First-principles data

Task: estimate the PBE result for tantalum niobium nitride (Ta5NbN6) in Cm.
Answer: unit cell volume 277.2 Å³ and number of formula units Z 2

Task: estimate the PBE result for GeSi5 in I-4m2.
Answer: unit cell volume 251.1 Å³ and number of formula units Z 2

Task: estimate the r²SCAN result for manganese cobalt iridium antimonide (Mn2Co2IrSb) in P-3m1.
Answer: unit cell volume 82.08 Å³ and number of atoms in the cell 6

Task: estimate the r²SCAN result for intermetallic ZrCuSn in Pnma.
Answer: volume of the unit cell (Z = 4) 223.7 Å³ and volume per atom 18.64 Å³

Task: estimate the r²SCAN result for iron rhodium zinc boride (FeRh18Zn10B8) in P4/mbm.
Answer: cell volume V 895.4 Å³ and number of atoms in the cell 74

Q: What does PET-OMat-S+D3(BJ) (machine-learned potential) give for Mg6TeS5 in Cm?
A: The unit cell volume is 583.8 Å³ and the number of formula units Z is 2.

Task: estimate the r²SCAN result for RbAg3S2 in P-3m1.
Answer: cell volume 173.9 Å³, number of formula units Z 1 and volume per atom 28.98 Å³

Q: What does SevenNet-l3i5 (machine-learned potential) give for intermetallic ZnInGa in P-1?
A: The cell volume V (Z = 2) is 123.9 Å³.